DFT results

Nb3VTa2C6 in C2/m, No. 12 by PET-OMAD-S (machine-learned potential) -> cell volume (24 atoms) 256.3 Å³, volume per atom 10.68 Å³
Mo6BiY11Ba18O54 in P-1, No. 2 by r2SCAN -> unit cell volume (Z = 1) 1394 Å³, volume per atom 15.49 Å³
MoPt3 in P63/mmc by r2SCAN -> cell volume V (Z = 2) 122.0 Å³
Al2In4PSb5 in P3m1, No. 156 by rVV10 -> volume of the unit cell 394.4 Å³, number of atoms in the cell 12
Ag2BaSiTe4 in I-42m, No. 121 by r2SCAN+rVV10 -> unit cell volume (Z = 2) 505.4 Å³
AlAg in Pm-3m, No. 221 by PBEsol -> unit cell volume (2 atoms) 32.48 Å³
HfSSe in P63mc by LDA -> unit cell volume (Z = 2) 134.0 Å³, volume per atom 22.33 Å³
NaO in P42/mmc, No. 131 by RPBE -> volume of the conventional unit cell (4 atoms) 70.37 Å³, volume per atom 17.59 Å³
fcc NiH by r2SCAN -> unit cell volume 49.89 Å³, number of atoms in the cell 8
Sr2AuCoSi2 in P-4m2 by SevenNet-0 (machine-learned potential) (remark: not the ground state; doubtful: it relaxed to a cell whose proportions differ from the given one's by over 8%) -> unit cell volume 138.0 Å³, number of atoms in the cell 6, volume per atom 22.99 Å³
WYB4 in Immm, No. 71 by r2SCAN -> unit cell volume (12 atoms) 120.4 Å³
Ba4Sn3O10 in Cmce by r2SCANh -> volume of the conventional unit cell 1104 Å³, number of formula units Z 4